Simulation summary

Y3Ni2AuIn3 (#157), neutral interstitial O, 27-atom cell, from the pure elements by r²SCAN → defect formation energy -4.34 eV